Calculated properties

Formula, Symmetry, System, Theory, Result
InAl3AsBi3, Amm2, -, r²SCAN, lowest optical phonon at the zone centre (negative if imaginary) 36.93 cm⁻¹; mean lattice thermal conductivity at 300 K 12.38 W/(m K); mean lattice thermal conductivity at 300 K with a single isotope of each element 12.38 W/(m K)
Sr2Cu2ZrSe5, C2/m, "(10-1) surface, ending in Cu over Se, from the bulk band edges", HSE, surface electron affinity 4.58 eV
Ir₂Al₈Si, C2/m, iridium-193 Mössbauer spectra, r²SCAN, isomer shift against Ir metal (Ir) 0.55 mm/s
ZnNiP₂O₇, P-1, -, r2SCAN+U, bulk over shear modulus 1.52; longitudinal sound speed 6.31 km/s; transverse sound speed 3.74 km/s; mean sound speed 4.14 km/s; Debye temperature 561 K; minimum lattice thermal conductivity 1.6 W/(m K)